Calculated properties

1. Al3P2As in I-4m2: PET-MAD-S 1.6 (machine-learned potential) volume of the unit cell (Z = 2) 255.6 Å³
2. tetragonal BaLi$_2$SnSe$_4$ in P-42c: PBE volume of the unit cell (Z = 2) 460.4 Å³
3. rhombohedral titanium(IV) nitride in R-3m: HSE06 cell volume (hexagonal axes, Z = 3) 205.2 Å³
4. MgGa2Se2S2 in R-3m: HSE06+D3 unit cell volume (hexagonal axes, Z = 3) 454.9 Å³, volume per atom 21.66 Å³
5. SbTeSe4 in P-1: r2SCAN+rVV10 volume of the conventional unit cell (Z = 2) 330.4 Å³
6. rhombohedral In$_2$Al$_5$As$_4$P$_3$ in R3m: PBEsol unit-cell volume (hexagonal axes, Z = 3) 975.8 Å³
7. defect chalcopyrite zinc aluminum selenide: LDA volume of the conventional unit cell (14 atoms) 318.5 Å³, volume per atom 22.75 Å³
8. rhombohedral MgCdSeTe in R3m: PBEsol+D3 cell volume (hexagonal axes, 12 atoms) 356.7 Å³
9. tetragonal Fe$_2$Ga$_3$N$_5$ in I-4m2: r2SCAN unit cell volume (20 atoms) 225.6 Å³, volume per atom 11.28 Å³
10. tetragonal Hf$_2$Ta$_3$Pd in P4/mmm: r2SCAN volume of the conventional unit cell (Z = 1) 111.4 Å³
11. ZnTiF6 in R-3: PET-OMat-S (machine-learned potential) volume of the unit cell (hexagonal axes, 24 atoms) 347.4 Å³, volume per atom 14.47 Å³
12. Ti3VWC5 in R3m: PET-OMAD-S (machine-learned potential) unit cell volume (hexagonal axes) 291.6 Å³, number of formula units Z 3